Formula	Symmetry	Theory	Result
FePt4Au	P4/mmm	DFT-r2SCAN	hull distance 85 meV per atom; cohesive energy (E_coh) 5.26 eV atom⁻¹; electronic DOS g(E_F) 0.60 per eV per atom; band value of the electronic specific heat coefficient 8.46 mJ/(mol K²); theoretical density 18.82 g/cm^3; formation energy with SOC -0.118 eV atom⁻¹
PtLa2Ge3	Pmm2	DFT-r2SCAN	hull distance 26 meV per atom; cohesive energy (E_coh) 5.22 eV atom⁻¹; electronic DOS g(E_F) 0.39 per eV per atom; band value of the electronic specific heat coefficient 5.52 mJ/(mol K²); theoretical density 8.21 g/cm^3; formation energy with SOC -1.022 eV atom⁻¹
In2Sc5Si	I4/mcm	DFT-r2SCAN	hull distance 29 meV per atom; cohesive energy (E_coh) 4.27 eV atom⁻¹; electronic DOS g(E_F) 0.86 per eV per atom; band value of the electronic specific heat coefficient 16.24 mJ/(mol K²); theoretical density 4.60 g/cm^3
Mn8Zr3Si	Cm	DFT-r2SCAN	hull distance 166 meV per atom; cohesive energy (E_coh) 4.08 eV atom⁻¹; electronic DOS g(E_F) 0.54 per eV per atom; band value of the electronic specific heat coefficient 15.2 mJ/(mol K²); theoretical density 6.61 g/cm^3
La2BC2	C2/m	DFT-r2SCAN	hull distance 0.0 meV per atom; cohesive energy (E_coh) 6.29 eV atom⁻¹; electronic DOS g(E_F) 0.27 per eV per atom; band value of the electronic specific heat coefficient 3.20 mJ/(mol K²); theoretical density 5.99 g/cm^3
Sn2Zn2Sr	P2_1/m	DFT-r2SCAN	hull distance 0.0 meV per atom; cohesive energy (E_coh) 2.65 eV atom⁻¹; electronic DOS g(E_F) 0.18 per eV per atom; band value of the electronic specific heat coefficient 2.10 mJ/(mol K²); theoretical density 6.23 g/cm^3; formation energy with SOC -0.401 eV atom⁻¹
Y3Co2Zn4	C2/m	DFT-r2SCAN	hull distance 116 meV per atom; cohesive energy (E_coh) 3.31 eV atom⁻¹; electronic DOS g(E_F) 0.49 per eV per atom; band value of the electronic specific heat coefficient 10.53 mJ/(mol K²); theoretical density 6.18 g/cm^3
Y5Ga3	C2/m	DFT-r2SCAN	hull distance 16 meV per atom; cohesive energy (E_coh) 4.24 eV atom⁻¹; electronic DOS g(E_F) 0.67 per eV per atom; band value of the electronic specific heat coefficient 12.64 mJ/(mol K²); theoretical density 5.17 g/cm^3
Sr8GaAl2	C2/m	DFT-r2SCAN	hull distance 23 meV per atom; cohesive energy (E_coh) 2.38 eV atom⁻¹; electronic DOS g(E_F) 0.31 per eV per atom; band value of the electronic specific heat coefficient 7.9 mJ/(mol K²); theoretical density 3.15 g/cm^3
RhIn3	Pnma	DFT-r2SCAN	hull distance 25 meV per atom; cohesive energy (E_coh) 3.53 eV atom⁻¹; electronic DOS g(E_F) 0.39 per eV per atom; band value of the electronic specific heat coefficient 3.72 mJ/(mol K²); theoretical density 8.98 g/cm^3
Pt2O2F3	C2/c	DFT-r2SCAN	hull distance 27 meV per atom; cohesive energy (E_coh) 3.83 eV atom⁻¹; electronic DOS g(E_F) 0.20 per eV per atom; band value of the electronic specific heat coefficient 3.36 mJ/(mol K²); theoretical density 9.66 g/cm^3; formation energy with SOC -1.040 eV atom⁻¹
Sn3Y10Te3	P-62m	DFT-r2SCAN	hull distance 36 meV per atom; cohesive energy (E_coh) 4.60 eV atom⁻¹; electronic DOS g(E_F) 0.54 per eV per atom; band value of the electronic specific heat coefficient 20.2 mJ/(mol K²); theoretical density 6.05 g/cm^3; formation energy with SOC -0.987 eV atom⁻¹
Al2Fe3Si4	Cmcm	DFT-r2SCAN	hull distance 26 meV per atom; cohesive energy (E_coh) 4.68 eV atom⁻¹; electronic DOS g(E_F) 0.17 per eV per atom; band value of the electronic specific heat coefficient 3.51 mJ/(mol K²); theoretical density 5.06 g/cm^3
Al6Ca	P4/nbm	DFT-r2SCAN	hull distance 77 meV per atom; cohesive energy (E_coh) 3.45 eV atom⁻¹; electronic DOS g(E_F) 0.29 per eV per atom; band value of the electronic specific heat coefficient 4.83 mJ/(mol K²); theoretical density 2.41 g/cm^3
Ag2Mg15La2	R-3m	DFT-r2SCAN	hull distance 53 meV per atom; cohesive energy (E_coh) 2.15 eV atom⁻¹; electronic DOS g(E_F) 0.52 per eV per atom; band value of the electronic specific heat coefficient 23.0 mJ/(mol K²); theoretical density 3.15 g/cm^3
TiZrSe4	P2/m	r2SCAN+rVV10	hull distance 20 meV per atom; cohesive energy (E_coh) 5.03 eV atom⁻¹; electronic DOS g(E_F) 0.03 per eV per atom; band value of the electronic specific heat coefficient 0.36 mJ/(mol K²); theoretical density 5.28 g/cm^3
SrMgIn6	Amm2	DFT-r2SCAN	hull distance 85 meV per atom; cohesive energy (E_coh) 2.45 eV atom⁻¹; electronic DOS g(E_F) 0.48 per eV per atom; band value of the electronic specific heat coefficient 8.96 mJ/(mol K²); theoretical density 6.01 g/cm^3
Y4GaAsS2	P2/m	DFT-r2SCAN	hull distance 55 meV per atom; cohesive energy (E_coh) 5.27 eV atom⁻¹; electronic DOS g(E_F) 0.21 per eV per atom; band value of the electronic specific heat coefficient 3.92 mJ/(mol K²); theoretical density 5.03 g/cm^3
Pd3Mg2As	R-3m	DFT-r2SCAN	hull distance 77 meV per atom; cohesive energy (E_coh) 3.68 eV atom⁻¹; electronic DOS g(E_F) 0.53 per eV per atom; band value of the electronic specific heat coefficient 7.56 mJ/(mol K²); theoretical density 7.36 g/cm^3
Mn2Pd3CuIn2	R3m	DFT-r2SCAN	hull distance 33 meV per atom; cohesive energy (E_coh) 3.86 eV atom⁻¹; electronic DOS g(E_F) 0.33 per eV per atom; band value of the electronic specific heat coefficient 6.24 mJ/(mol K²); theoretical density 9.42 g/cm^3
Ga2PtRhSr	I-4m2	DFT-r2SCAN	hull distance 32 meV per atom; cohesive energy (E_coh) 4.56 eV atom⁻¹; electronic DOS g(E_F) 0.37 per eV per atom; band value of the electronic specific heat coefficient 4.35 mJ/(mol K²); theoretical density 9.00 g/cm^3; formation energy with SOC -0.824 eV atom⁻¹
Mg2InSn2	Cmmm	DFT-r2SCAN	hull distance 121 meV per atom; cohesive energy (E_coh) 2.50 eV atom⁻¹; electronic DOS g(E_F) 0.39 per eV per atom; band value of the electronic specific heat coefficient 4.60 mJ/(mol K²); theoretical density 5.19 g/cm^3; formation energy with SOC -0.036 eV atom⁻¹
InMg2Sr	Cmcm	DFT-r2SCAN	hull distance 57 meV per atom; cohesive energy (E_coh) 2.17 eV atom⁻¹; electronic DOS g(E_F) 0.58 per eV per atom; band value of the electronic specific heat coefficient 5.44 mJ/(mol K²); theoretical density 3.51 g/cm^3
Ti5Rh4Cu	P4/mmm	DFT-r2SCAN	hull distance 50 meV per atom; cohesive energy (E_coh) 5.55 eV atom⁻¹; electronic DOS g(E_F) 0.98 per eV per atom; band value of the electronic specific heat coefficient 23.1 mJ/(mol K²); theoretical density 8.09 g/cm^3